* K3Na2SnP3 (space group Cmce, no. 64): r²SCAN+rVV10 m_h* (∥ a) 1.5 m0, hole effective mass along b 2.8 m0, m_h* (∥ c) 3.7 m0
* RbCrP2S7 (space group C2, no. 5): r2SCAN effective mass of holes at an angle of 13° to [101] 2.7 m0, valence-band hole effective mass at an angle of 20° to c 6.2 m0, hole effective mass along b 16 m0
* Sr3Al3Ge2SbO14 (space group P321): r2SCAN m_h* (ab plane) 11 m0, m_h* (∥ c) 2.9 m0
* cervantite (SbO2): r2SCAN m_h* (∥ a) 1.7 m0, hole effective mass along b 4.9 m0, m_h* (∥ c) 5.9 m0
* C13H9BrOS (space group P2_1, no. 4): r²SCAN+rVV10 hole effective mass along b 1.8 m0, m_h* (∥ a) 23 m0
* OsBr3Cl (space group Cc, no. 9): r²SCAN+rVV10 valence-band hole effective mass at an angle of 2° to c 2.4 m0, hole effective mass along b 6.2 m0, effective mass of holes at 2° to the bc-plane normal 23 m0
* Sr3ZnTa2O9 (space group P-3m1, no. 164): r2SCAN m_h* (ab plane) 0.97 m0, m_h* (∥ c) 1.0 m0
* KPbMgCl6 (space group P-31c): r²SCAN+rVV10 m_h* (ab plane) 16 m0
* TlNbF6 (space group R-3, no. 148): r2SCAN m_h* (ab plane) 2.6 m0, m_h* (∥ c) 1.5 m0
* Rb3Sc3PaS8 (space group R-3m, no. 166): r²SCAN+rVV10 m_h* (ab plane) 18 m0
* Rb2TlCd2F7 (space group I4/mmm, no. 139): r2SCAN m_h* (ab plane) 1.3 m0
* Na2Ba3(CN2)4 (space group P21/c): r2SCAN m_h* (∥ a) 3.3 m0
* C16H22N2O20P4Zn3 (space group P-1, no. 2): r²SCAN+rVV10 effective mass of holes at an angle of 20° to [101] 9.2 m0, effective mass of holes at an angle of 16° to [10−1] 15 m0
* CsInGa2Cl8 (space group P-3, no. 147): r²SCAN+rVV10 m_h* (ab plane) 15 m0, m_h* (∥ c) 1.9 m0
* CrP2O8 (space group C2/c, no. 15): r2SCAN hole effective mass along b 0.92 m0, m_h* (∥ a) 2.1 m0
* Nd6Si4S17 (space group P-1): r2SCAN hole band mass in a direction inclined at 15° to [100] 3.8 m0, effective mass of holes at an angle of 15° to [11−1] 11 m0, effective hole mass along a direction 21 degrees from the crystallographic b axis 16 m0
* LiTl(BF4)2 (space group R-3, no. 148): r2SCAN m_h* (ab plane) 4.1 m0
* Sn(SeO3)2 (space group R3, no. 146): r²SCAN+rVV10 m_h* (ab plane) 7.7 m0, m_h* (∥ c) 3.2 m0
* Cs3Tl2I3Br2 (space group I4/mmm, no. 139): r²SCAN+rVV10 m_h* (ab plane) 3.1 m0, m_h* (∥ c) 2.6 m0
* MgCoCm2O6 (space group P2_1/c, no. 14): r²SCAN+U effective mass of holes at an angle of 23° to [101] 6.8 m0, effective mass of holes at an angle of 12° to [10−1] 8.2 m0, hole effective mass along b 8.6 m0
* RuTeSe (space group P2_1/c, no. 14): r2SCAN [10−1] hole mass 0.37 m0, [101] hole mass 0.95 m0, hole effective mass along b 1.0 m0
* Li4CuWO6 (space group C2, no. 5): r2SCAN hole effective mass along b 10 m0, hole band mass in a direction inclined at 6° to [100] 17 m0
* MgTa2O6 (space group P42/mnm): r2SCAN m_h* (ab plane) 1.8 m0, m_h* (∥ c) 2.5 m0
* Cs2LiLa(BO3)2 (space group Pbcm, no. 57): r2SCAN m_h* (∥ a) 2.0 m0, hole effective mass along b 4.0 m0, m_h* (∥ c) 5.4 m0
* Ba2Cu(OH)6 (space group P2_1/c, no. 14): r2SCAN hole effective mass along b 12 m0, effective mass of holes at 26° to the bc-plane normal 47 m0
* C18H10Cl2 (space group P-1, no. 2): r²SCAN+rVV10 effective mass of holes at an angle of 18° to [1−10] 2.2 m0, effective mass of holes at an angle of 25° to [110] 3.4 m0
* MTT-type zeolite SiO2 (space group Pmmn, no. 59): r2SCAN m_h* (∥ a) 1.0 m0, hole effective mass along b 34 m0
* LiNpS2 (space group I4_1/amd, no. 141): r2SCAN m_h* (ab plane) 1.4 m0, m_h* (∥ c) 1.9 m0
* BaNbO3 (space group P63/mmc): r2SCAN m_h* (ab plane) 3.7 m0, m_h* (∥ c) 0.29 m0
* CsSrMnBr5 (space group C2/c, no. 15): r²SCAN+U+rVV10 effective mass of holes at 4° to the bc-plane normal 1.3 m0, valence-band hole effective mass at an angle of 4° to c 3.5 m0, hole effective mass along b 3.8 m0
* Li2In2TeS3 (space group C2, no. 5): r²SCAN+rVV10 hole band mass in a direction inclined at 17° to [100] 0.41 m0, hole effective mass along b 1.6 m0, effective mass of holes at 17° to the ab-plane normal 5.6 m0
* Li4Sn3O8 (space group R-3m, no. 166): r2SCAN m_h* (ab plane) 9.8 m0, m_h* (∥ c) 2.7 m0